PbHgF4 (I4/mcm, tetragonal) by DFT (r2SCAN) => formation energy per atom -2.09 eV per atom
TlGa(SO4)2 (P-3, trigonal) by DFT (r2SCAN) => formation energy per atom -1.58 eV per atom